First-principles data

formula, symmetry, theory, remark, result
Ba3Tb2P4S16, Pbcn, vdW-DF3-opt2, -, cell volume (Z = 4) 2440 Å³; volume per atom 24.40 Å³
ZrHfN2, Pmmn, LDA, -, cell volume 91.46 Å³; number of formula units Z 2
LaCuNb2O7Br, P4/mmm, r²SCAN, -, cell volume 177.5 Å³; number of formula units Z 1
Sc2ZrWOs4, P4/mmm, r²SCAN, -, cell volume 130.1 Å³; number of formula units Z 1
Li2In2S3Se, C2, r²SCAN, -, cell volume (16 atoms) 378.4 Å³
CoNiGe, P6_3/mmc, r²SCAN, -, cell volume 69.06 Å³; number of formula units Z 2
FeInF6, P-31c, r2SCAN+U, -, cell volume 209.8 Å³; number of formula units Z 2
LiZrCl4, P2/m, HSE06+D3, -, cell volume (12 atoms) 260.8 Å³
InCoF4, P-43m, LAK, -, cell volume 103.8 Å³; number of atoms in the cell 6
cristobalite-type BPO4, I-4, GGA-PBEsol, -, cell volume (12 atoms) 127.9 Å³; volume per atom 10.65 Å³
TaNb14Rh, Cmmm, r²SCAN, -, cell volume (32 atoms) 565.4 Å³
V4Ni3, P6/mmm, GGA-PBEsol, -, cell volume (7 atoms) 82.26 Å³; volume per atom 11.75 Å³
Ag5Al, Cm, r²SCAN, -, cell volume (12 atoms) 202.6 Å³
CrNi2Pd, P4/mmm, r²SCAN, -, cell volume 49.26 Å³; number of atoms in the cell 4
NbSi4C3Ge2, P3m1, rVV10, -, cell volume (10 atoms) 146.8 Å³
BaTi2Nb2O6, P4/mmm, r2SCAN+rVV10, -, cell volume (Z = 1) 136.9 Å³
Mo3Se2S4, P1, PET-MAD-S 1.6+D3(BJ) (machine-learned potential), -, cell volume 169.6 Å³; number of atoms in the cell 9
HfTi4C2N3, R3m, GFN1-xTB (tight binding), -, cell volume (hexagonal axes) 293.0 Å³; number of formula units Z 3
PaSn4, P4/mmm, GGA-PBEsol, -, cell volume 251.1 Å³; number of formula units Z 2
NiRu3As4, Pm, r²SCAN, -, cell volume 120.2 Å³; number of atoms in the cell 8
NaCl, -, PET-MAD-S 1.6 (machine-learned potential), -, cell volume (8 atoms) 175.9 Å³
RbKZn2Sb2, P-3m1, HSE, -, cell volume 198.1 Å³; number of atoms in the cell 6
CdMgTe2, P4/mmm, TM, -, cell volume 106.1 Å³; number of formula units Z 1
FeAsF6, R-3, GGA-PBEsol, not the ground state; doubtful: two programs disagree under PBEsol, cell volume (hexagonal axes) 336.6 Å³; number of formula units Z 3